Laboratory data

- (S8)3SbI3 (R3m, hexagonal axes, Z = 3, single crystal): volume of the conventional unit cell (experimental) 2362 Å³, or 28.12 Å³ per atom